| Crystal | Symmetry | Case | Method | V/N [Å^3/atom] |
|---|---|---|---|---|
| V$_{3}$Mo$_{3}$Si$_{2}$ | R$\bar{3}$, rhombohedral | superlattice with a 2 + 2 repeat | r2SCAN+SOC | 13.6 |
| Cu$_{3}$Ag | Cmcm, orthorhombic | - | r2SCAN | 13.0 |
| Rb2LiRhF6 | Fm-3m | - | rSCAN | 13.9 |
| CrTi$_{3}$V$_{8}$O$_{28}$ | R$\bar{3}$, rhombohedral | - | r2SCAN | 15.5 |
| CsSeS3 | P1 | - | r2SCAN+rVV10 | 31.8 |
| ordered Ga$_{0.5}$Al$_{1.5}$O$_{3}$ | Ia$\bar{3}$, cubic | - | HSE06 | 9.0 |
| SnSiTe$_{3}$ | C2/m, monoclinic | - | r2SCAN | 35.5 |
| K3HoTm2S6 | C2/m | - | r2SCAN+rVV10 | 24.8 |